First-principles data

* AuNaSe2 [P21/c], free holes: r2SCAN + spin-orbit coupling (remark: The undoped crystal's own electrons and holes change the coefficient by 10 μV/K or more up to 10¹⁹ per cm³ at 900 K, and the second set's often at heavier doping and lower temperature too. Those values hang on the gap, and on giving electrons and holes the same relaxation time. r2SCAN usually makes a gap too narrow. HSE06 gives these bands a gap of 1.56 eV) Seebeck coefficient (1e+18 cm⁻³ doping, 300 K) 619 μV/K, Seebeck coefficient (1e+19 cm⁻³ doping, 300 K) 423 μV/K, Seebeck coefficient (1e+20 cm⁻³ doping, 300 K) 244 μV/K, Seebeck coefficient (1e+21 cm⁻³ doping, 300 K) 110 μV/K
* AgAsO3 [R-3], free holes: r2SCAN + spin-orbit coupling (remark: The undoped crystal's own electrons and holes change the coefficient by 10 μV/K or more up to 10¹⁹ per cm³ at 900 K, and the second set's often at heavier doping and lower temperature too. Those values hang on the gap, and on giving electrons and holes the same relaxation time. r2SCAN usually makes a gap too narrow. HSE06 gives these bands a gap of 2.17 eV) Seebeck coefficient (1e+18 cm⁻³ doping, 300 K) 737 μV/K, Seebeck coefficient (1e+19 cm⁻³ doping, 300 K) 539 μV/K, Seebeck coefficient (1e+20 cm⁻³ doping, 300 K) 341 μV/K, Seebeck coefficient (1e+21 cm⁻³ doping, 300 K) 151 μV/K
* HgAg2GeTe2Se2 [Fmm2], free holes: r2SCAN + spin-orbit coupling (remark: The undoped crystal's own electrons and holes change the coefficient by 10 μV/K or more up to 10¹⁹ per cm³ at 300 K, up to 10²⁰ at 600 K and up to 10²⁰ at 900 K, and the second set's often at heavier doping and lower temperature too. Those values, of which some even have their sign reversed, hang on the overlap, and on giving electrons and holes the same relaxation time. r2SCAN can close a real gap. HSE06 gives these bands a gap of 0.20 eV) Seebeck coefficient (1e+18 cm⁻³ doping, 300 K) -18 μV/K, Seebeck coefficient (1e+19 cm⁻³ doping, 300 K) 124 μV/K, Seebeck coefficient (1e+20 cm⁻³ doping, 300 K) 134 μV/K, Seebeck coefficient (1e+21 cm⁻³ doping, 300 K) 58 μV/K
* MgBa2O3 [C2/c], conduction electrons: HSE06 + spin-orbit coupling Seebeck coefficient (1e+18 cm⁻³ doping, 300 K) -614 μV/K, Seebeck coefficient (1e+19 cm⁻³ doping, 300 K) -416 μV/K, Seebeck coefficient (1e+20 cm⁻³ doping, 300 K) -223 μV/K, Seebeck coefficient (1e+21 cm⁻³ doping, 300 K) -62 μV/K
* BiSb3S6 [P21/m], conduction electrons: r2SCAN + spin-orbit coupling (remark: The undoped crystal's own electrons and holes change the coefficient by 10 μV/K or more up to 10¹⁸ per cm³ at 900 K, and the second set's often at heavier doping and lower temperature too. Those values hang on the gap, and on giving electrons and holes the same relaxation time. r2SCAN usually makes a gap too narrow. HSE06 gives these bands a gap of 1.24 eV) Seebeck coefficient (1e+18 cm⁻³ doping, 300 K) -429 μV/K, Seebeck coefficient (1e+19 cm⁻³ doping, 300 K) -235 μV/K, Seebeck coefficient (1e+20 cm⁻³ doping, 300 K) -76 μV/K
* Al4BaSb2O12 [I4/m], free holes: HSE06 + spin-orbit coupling Seebeck coefficient (1e+18 cm⁻³ doping, 300 K) 586 μV/K, Seebeck coefficient (1e+19 cm⁻³ doping, 300 K) 389 μV/K, Seebeck coefficient (1e+20 cm⁻³ doping, 300 K) 200 μV/K, Seebeck coefficient (1e+21 cm⁻³ doping, 300 K) 52 μV/K
* AlScSe3 [Ama2], free holes: HSE06 + spin-orbit coupling Seebeck coefficient (1e+18 cm⁻³ doping, 300 K) 462 μV/K, Seebeck coefficient (1e+19 cm⁻³ doping, 300 K) 269 μV/K, Seebeck coefficient (1e+20 cm⁻³ doping, 300 K) 104 μV/K, Seebeck coefficient (1e+21 cm⁻³ doping, 300 K) 28 μV/K
* LiBa2AlS4 [P21/m], electrons: HSE06 + spin-orbit coupling Seebeck coefficient (1e+18 cm⁻³ doping, 300 K) -408 μV/K, Seebeck coefficient (1e+19 cm⁻³ doping, 300 K) -217 μV/K, Seebeck coefficient (1e+20 cm⁻³ doping, 300 K) -71 μV/K